trigonal ordered Mg₀.₇₅Zn₀.₂₅S₀.₇₅Se₀.₂₅ (P3m1, no. 156) by MACE-MPA-0 (machine-learned potential) -> ΔE_f -1.21 eV/atom
Ca3Zn(SeO3)4 (I41/a) by DFT (r2SCAN) -> ΔE_f -1.84 eV/atom
monoclinic WNi₂Pt₂ (C2/m, no. 12) by DFT (r2SCAN) -> ΔE_f -0.21 eV/atom
rhombohedral FrPt₂Se₃ (R3̄m, no. 166) by r²SCAN+rVV10 -> ΔE_f -0.74 eV/atom
rhombohedral Na₃Np₃GeS₈ (R3̄m, no. 166) by DFT (r2SCAN) -> ΔE_f -1.59 eV/atom
K4ZnMnV4O14 (C2/m) by r²SCAN+U -> ΔE_f -2.30 eV/atom
rhombohedral CuCAsS (R3m, no. 160) by AM05 -> ΔE_f 0.80 eV/atom
monoclinic IrAg₂Cu₂Al₅ (Cm, no. 8) by DFT-LDA (remark: doubtful: it includes the strain energy of another functional's geometry) -> ΔE_f -0.30 eV/atom
orthorhombic Ti₅N₆ (Cmmm, no. 65) by DFT (r2SCAN) -> ΔE_f -1.67 eV/atom
CsCl-type iron monosilicide by DFT (r2SCAN) -> ΔE_f -0.27 eV/atom [experiment: FeSi (FeSi type, P213): formation enthalpy -19.2 kcal/mol]
orthorhombic Ca₃Ag₂Al (Cmmm, no. 65) by DFT (PBEsol) -> ΔE_f -0.26 eV/atom
rhombohedral TiGaRuIr (R3̄m, no. 166), m/n superlattice, m = 4, n = 4 by SevenNet-l3i5 (machine-learned potential) -> ΔE_f -0.69 eV/atom